First-principles data

## CdMg5S6 (space group C2/m), (010) surface, thickness t = 5.5 Å
r2SCAN results
surface electron affinity: 3.73 eV

## Ba2HoOsO6 (space group Fm-3m)
r2SCAN results
nearest neighbours (Os–O): 1.97 Å
nearest neighbours (Ho–O): 2.21 Å
nearest neighbours (Ba–O): 2.95 Å